rutile GeO2 in P42/mnm, density: 18, kelvin: 300, masses: electron 0.27 hole 1.37
functional: py-sc-fermi
log₁₀ of the hole density p (cm⁻³) at 300 K: 11.6